First-principles data

formula; space group; method; theoretical density [g/cm³]; crystal binding energy relative to isolated atoms [eV/atom]; density of states at the Fermi level [per eV per atom]
tetragonal RuZrSi3; I4mm; r²SCAN; 5.78; 5.69; 0.478